crystal & space group & case & theory & remark & result \\
\hline
SnMnS$_{4}$ & P2/m & - & r2SCAN+rVV10 & - & shear modulus 22.7 GPa; Young's modulus 56.5 GPa; Poisson ratio 0.25; density 3.97 g/cm³; hydrostatic bulk modulus 27.0 GPa; universal anisotropy index 6.6 \\
Ti$_{10}$Si$_{7}$ & P$\bar{3}$1m & neutral V$_{\mathrm{Ti}}$ defect (site 2 of 3), Si-rich limit, 34-atom supercell & HSE06 & doubtful: it includes the strain energy of another functional's geometry & defect formation energy 1.9 eV \\
BiAg$_{3}$Y$_{2}$Se$_{6}$ & C2/m & - & r²SCAN & - & gap slope with pressure -13.4 meV/GPa; computed gap slope with log volume 0.80 eV; computed least direct gap slope with log volume -0.08 eV; hydrostatic bulk modulus 59.9 GPa \\
MgMoTeO$_{6}$ (magnesium telluromolybdate) & P2$_{1}$2$_{1}$2 & (001) slab, 2 O termination above Mo, from the bulk band edges & r2SCAN+rVV10 & - & surface electron affinity 4.9 eV \\
Sn$_{6}$NiY$_{2}$ & Cmmm & - & r²SCAN & - & shear modulus 44.2 GPa; Young's modulus 109 GPa; Poisson ratio 0.24; density 7.23 g/cm³; hydrostatic bulk modulus 68.1 GPa; universal anisotropy index 0.20 \\
PuAg$_{2}$BaCl$_{8}$ & P$\bar{1}$ & - & r2SCAN+U & - & electrons per atom (filled shells, Ag 4d) 9.9; band centre from the valence band top (filled shells, Ag 4d) -1.97 eV; electrons per atom (filled shells, Ba 5p) 6.0; band centre from the valence band top (filled shells, Ba 5p) -12.03 eV; electrons per atom (filled shells, Pu 6d) 2.2; electrons per atom (filled shells, Pu 5f) 4.9 \\
AlNi$_{2}$Y$_{2}$ & Immm & - & r²SCAN & - & electrons per atom (filled shells, Y 4d) 2.1; band centre from the Fermi level (filled shells, Y 4d) -2.18 eV; electrons per atom (filled shells, Ni 3d) 8.9; band centre from the Fermi level (filled shells, Ni 3d) -1.99 eV; electrons per atom (filled shells, Al 3p) 2.5; band centre from the Fermi level (filled shells, Al 3p) -2.46 eV \\
Zn$_{6}$NbMn & P4/mmm & - & r²SCAN & - & volume 14 Å³/atom \\
Zn$_{3}$STe$_{2}$ & Imm2 & - & Hartree-Fock & - & computed smallest direct gap 8.095 eV \\
Ho$_{2}$PmRb$_{3}$Se$_{6}$ & C2/m & - & r2SCAN+rVV10 shifted to the HSE06 gap & - & refractive index at long wavelengths 2.27; electronic permittivity 5.15; refractive index at 589 nm 2.41; birefringence at long wavelengths 0.110; birefringence at 589 nm 0.153; Abbe number 11 \\
PtSiSb & Pbca & - & r²SCAN & - & electrons per atom (filled shells, Pt 5d) 8.9; band centre from the valence band top (filled shells, Pt 5d) -4.48 eV; electrons per atom (filled shells, Si 3p) 2.7; band centre from the valence band top (filled shells, Si 3p) -3.88 eV; electrons per atom (filled shells, Sb 5s) 1.7; band centre from the valence band top (filled shells, Sb 5s) -9.44 eV \\
ordered Na$_{0.5}$Li$_{0.5}$YF$_{4}$ & Cmcm & holes & r2SCAN + spin-orbit coupling & The holes are so heavy that they may hop rather than move in bands, which the calculation assumes & Seebeck coefficient at 300 K (doping 1e+18 per cm³) 741 μV/K; Seebeck coefficient at 300 K (doping 1e+19 per cm³) 543 μV/K; Seebeck coefficient at 300 K (doping 1e+20 per cm³) 348 μV/K; Seebeck coefficient at 300 K (doping 1e+21 per cm³) 170 μV/K \\